First-principles data

hcp Fe (P63/mmc) (-0.75% biaxial strain in the (11-20) plane) was studied in r2SCAN-L, where its DOS within ~0.2 eV of E<sub>F</sub> equals 1.233 states/eV per atom, its mean magnitude of the group velocity on the Fermi surface equals 3.643 10⁵ m/s, its total energy per atom referenced to zero strain equals 2.729 meV/atom and its mean biaxial stress (tension positive) equals -4.902 GPa.